First-principles data

We ran HSE06 on rhombohedral MnBaF6 in No. 148 and found that its maximum absolute local magnetic moment on Mn (atomic-sphere integration) is 2.53 μB.

We ran HSE06 on monoclinic NiCaBaF7 in No. 14 and found that its maximum absolute local magnetic moment on Ni (atomic-sphere integration) is 0.85 μB.

When Ag2CuPdCl6 in P1 is calculated with HSE06, the maximum absolute local magnetic moment on Cu (atomic-sphere integration) is 0.62 μB.

We ran HSE06 on monoclinic K2Fe3(P2O7)2·2H2O in No. 14 and found that its maximum absolute local magnetic moment on Fe (atomic-sphere integration) is 3.52 μB.

We ran HSE06 on rhombohedral SnBi6O12 in No. 148 and found that its maximum absolute local magnetic moment on O (atomic-sphere integration) is 0.17 μB.

When rhombohedral Ce3NaRb4Te8 in No. 166 is calculated with HSE06, the maximum absolute local magnetic moment on Ce (atomic-sphere integration) is 1.01 μB and the maximum absolute local magnetic moment on Te (atomic-sphere integration) is 0.21 μB.

When monoclinic V2HfBa3O9 in No. 5 is calculated with HSE06, the maximum absolute local magnetic moment on V (atomic-sphere integration) is 0.75 μB.

When tetragonal MoCu2CaBa2O8 in No. 123 is calculated with HSE06, the maximum absolute local magnetic moment on Cu (atomic-sphere integration) is 0.64 μB.

When triclinic MgCr2Sb2P4O16 in No. 2 is calculated with HSE06, the maximum absolute local magnetic moment on Cr (atomic-sphere integration) is 3.10 μB.

We ran HSE06 on tetragonal CoNiTeO6 in No. 102 and found that its maximum absolute local magnetic moment on Ni (atomic-sphere integration) is 1.60 μB and its maximum absolute local magnetic moment on Co (atomic-sphere integration) is 1.31 μB.